HSE06 predicts that Ta₃MoN₄ (space group P6̄m2, hexagonal) has a cell volume V of 83.79 Å³ and a number of formula units Z of 1. PBEsol gives Sr₂SO (space group P4/mmm, tetragonal) a cell volume V (Z = 1) of 89.67 Å³. CHGNet 0.3.0 (machine-learned potential) gives CrFe₃O₆ (space group R3, rhombohedral) a cell volume V (hexagonal axes, Z = 3) of 315.9 Å³ and a volume per atom of 10.53 Å³. PBEsol+D3 predicts that ordered Hg₀.₂Mg₀.₈S (space group I4̄, tetragonal) has a cell volume V of 450.1 Å³ and a number of atoms in the cell of 20.